| Compound | Space group | System | Functional | Mean initial-state Pt 4f7/2 core-level binding energy [eV] | Span of 4f7/2 core-level energies over all platinum sites without final-state effects [eV] |
|---|---|---|---|---|---|
| Pt4Zn3Ge5 | P-4m2 | element: Pt | r2SCAN, initial state alone | 71.44 | 0.24 |